DFT results

r2SCAN+rVV10 predicts that Mn3ZrS5 (C2/m) has a volume of the conventional unit cell of 642.2 Å³, a number of atoms in the cell of 36 and a volume per atom of 17.84 Å³.
r2SCAN meta-GGA gives trigonal GdInO2 (P-3m1) a cell volume V (80 atoms) of 1342 Å³.
DFT (PBEsol) gives stannite Cu2ZnGeS4 a cell volume (16 atoms) of 290.8 Å³ and a volume per atom of 18.18 Å³.
HSE06 hybrid DFT predicts that Zr2MoO6 (P-1) has a volume of the unit cell of 100.8 Å³ and a number of formula units Z of 1.
DFT (PBEsol) predicts that monoclinic Hf4TeSe3 (C2) has a cell volume (16 atoms) of 317.2 Å³.
vdW-DF-cx gives TiO2-II a cell volume (12 atoms) of 122.5 Å³.
r2SCAN+U gives tetragonal AlV2O4 (I41/amd) a cell volume V (Z = 4) of 282.5 Å³.
r2SCAN meta-GGA gives tetragonal Pt2Si a cell volume (Z = 2) of 92.69 Å³.
r2SCAN+U gives tetragonal WSiO4 (I41/a) a unit cell volume of 221.3 Å³, a number of atoms in the cell of 24 and a volume per atom of 9.220 Å³.
HSE06 hybrid DFT gives orthorhombic HfTaPt4 (Pmmm) a cell volume V (6 atoms) of 99.37 Å³.
r2SCAN meta-GGA predicts that tetragonal CaAg5In (I-4m2) has a conventional cell volume (Z = 2) of 282.5 Å³.
optB88-vdW predicts that tetragonal V3Mo2Ru (P4/mmm) has a conventional cell volume (6 atoms) of 84.79 Å³.
DFT (PBE) gives empressite (AgTe) a cell volume (32 atoms) of 873.0 Å³ and a volume per atom of 27.28 Å³.
DFT (PBEsol) predicts that tetragonal YLuV2O8 (I-4m2) has a cell volume of 310.1 Å³ and a number of formula units Z of 2.
r2SCAN meta-GGA predicts that AuSb8Te (R-3m) has a volume of the conventional unit cell (hexagonal axes, Z = 3) of 852.3 Å³.
r2SCAN meta-GGA gives Heusler Ru2TiSn (Fm-3m) a cell volume V of 244.3 Å³ and a number of formula units Z of 4.